First-principles data

We ran GFN1-xTB (tight binding) on NbMo₃S₂Se₆ (P3m1, trigonal) (remark: doubtful: it relaxed to a cell whose proportions differ from the given one's by over 8%) and found that its cell volume is 225.7 Å³ and its number of formula units Z is 1. We ran HSE06 on Na₂LiGe₃Se₂S₄ (P1̄, triclinic) and found that its unit cell volume (Z = 2) is 599.5 Å³. We ran r²SCAN+rVV10 on BaSr₂CaSnSeS₄ (P1, triclinic) and found that its volume of the unit cell (20 atoms) is 553.6 Å³. When BaCdO2 (P4/nmm) is calculated with PBEsol+D3(BJ), the unit cell volume is 136.1 Å³ and the number of formula units Z is 2. When NaPO₃ (P1̄, triclinic) is calculated with r²SCAN, the unit cell volume is 377.4 Å³ and the number of atoms in the cell is 30. When MnFe₂Pd₂Ni₇ (Pmm2, orthorhombic) is calculated with SevenNet-l3i5 (machine-learned potential), the volume of the conventional unit cell (Z = 1) is 143.9 Å³. We ran PBEsol on FeRh2Pt3 (P3m1) and found that its unit cell volume (Z = 1) is 84.14 Å³ and its volume per atom is 14.02 Å³. When Tl₉BiTe₆ (I4/m, tetragonal) is calculated with r²SCAN+rVV10, the unit-cell volume is 1038 Å³ and the number of atoms in the cell is 32. When Mg4Zn3NiO8 (P3m1) is calculated with SevenNet-0 (machine-learned potential), the unit-cell volume (Z = 1) is 195.8 Å³. When BaCaCdPAs (Cmc2₁, orthorhombic) is calculated with PBEsol, the volume of the unit cell is 533.1 Å³, the number of formula units Z is 4 and the volume per atom is 26.66 Å³. When 1T-PtSe2 (P-3m1) is calculated with LDA, the unit cell volume (Z = 1) is 57.55 Å³. When CaWO4 (I41/a) is calculated with PBEsol, the cell volume V (24 atoms) is 306.6 Å³ and the volume per atom is 12.77 Å³. We ran r²SCAN+D4 on Sr₃MgIn₂ (P4/mmm, tetragonal) and found that its unit cell volume (6 atoms) is 205.4 Å³ and its volume per atom is 34.24 Å³. We ran LDA on Sr₂InPO₆ (Fm3̄m, cubic) and found that its unit cell volume is 447.3 Å³ and its number of atoms in the cell is 40. We ran MACE-MPA-0 (machine-learned potential) on Ga₂B₂P₃Sb (P3m1, trigonal) and found that its conventional cell volume (Z = 1) is 144.1 Å³ and its volume per atom is 18.02 Å³. We ran PET-MAD-S 1.6 (machine-learned potential) on Hf2ZrCAs (R3m) and found that its cell volume V (hexagonal axes, 15 atoms) is 267.0 Å³. We ran r²SCAN+U on CoTa2O6 (P42/mnm) and found that its unit cell volume (18 atoms) is 206.6 Å³. We ran PBE on LiCaSb (Pnma, orthorhombic) and found that its volume of the conventional unit cell (Z = 4) is 296.8 Å³. We ran r²SCAN on K₂Sr₂NiAs₂S₂ (Cmcm, orthorhombic) and found that its volume of the unit cell is 1059 Å³ and its number of atoms in the cell is 36. We ran r²SCAN+D3 on Tl₃CuNb₂Se₁₂ (P2₁/c, monoclinic) (remark: D3 may have made this false) and found that its unit-cell volume is 1922 Å³ and its number of atoms in the cell is 72. We ran LDA on MgTiPt6 (P4/mmm) and found that its unit-cell volume (Z = 1) is 115.9 Å³ and its volume per atom is 14.49 Å³. We ran r²SCAN+rVV10 on Au(TeO₃)Cl (P1̄, triclinic) and found that its unit cell volume is 434.9 Å³, its number of formula units Z is 4 and its volume per atom is 18.12 Å³. When Pt₅AlSi (P4/mmm, tetragonal) is calculated with PBEsol, the cell volume is 104.2 Å³ and the number of atoms in the cell is 7. We ran HSE06 on CaPb₄S₅ (I4/m, tetragonal) and found that its unit cell volume (Z = 2) is 520.2 Å³. When Mg2AgSb (Fm-3m) is calculated with PET-MAD-S 1.6 (machine-learned potential), the unit cell volume is 336.0 Å³ and the number of atoms in the cell is 16. We ran AM05 on L12 Pd₃Sn (Pm3̄m, cubic) and found that its volume of the unit cell is 62.40 Å³ and its number of atoms in the cell is 4. When CsAg3Te2 (C2/m) is calculated with r²SCAN+rVV10, the volume of the conventional unit cell (Z = 4) is 705.1 Å³ and the volume per atom is 29.38 Å³. We ran r²SCAN on Mg₂ZnCdO₄ (C2/m, monoclinic) and found that its unit-cell volume is 166.5 Å³, its number of atoms in the cell is 16 and its volume per atom is 10.41 Å³. We ran PBEsol on B4Al2Sb2PN3 (Pm) and found that its unit-cell volume (Z = 1) is 162.2 Å³ and its volume per atom is 13.52 Å³. We ran r²SCAN on Zr₃Ti₂Rh₃ (Immm, orthorhombic) and found that its volume of the unit cell (Z = 2) is 279.8 Å³. We ran r²SCAN on ZnSnSbAs (Cc, monoclinic) and found that its unit cell volume is 452.2 Å³, its number of atoms in the cell is 16 and its volume per atom is 28.26 Å³. We ran MACE-MPA-0 (machine-learned potential) on Y2HfC3 (I4/mmm) and found that its volume of the conventional unit cell is 180.8 Å³, its number of atoms in the cell is 12 and its volume per atom is 15.07 Å³.